Computed values

1. Bi2K3Rb3 in #156: r2SCAN+rVV10 unit-cell volume 380.5 Å³, number of formula units Z 1